Cu4ZnCdGe2S4Te4 (P1, triclinic) was studied in PBEsol+D3(BJ), where its cell volume equals 351.3 Å³ and its number of formula units Z equals 1.